## cubic FrPaO$_{3}$(211) [Pm-3m, cubic]
r2SCAN+rVV10 results
surface energy γ: 1.03 J/m2

## cubic PrCr$_{2}$Al$_{20}$ [Fd-3m, cubic]
r2SCAN meta-GGA results
color coordinate L*: 87
a* coordinate in CIELAB color space: 0.00
CIE b*: 4
C*$_{ab}$: 4

## monoclinic Na$_{3}$LiCrSbO$_{6}$ [C2, monoclinic]
HSE06 hybrid DFT results
largest unsigned sphere-projected magnetic moment among chromium sites: 2.50 μ_B

## SrCrVO5 [C2/c]
r2SCAN+U results
electron effective mass m*: 2.00 m0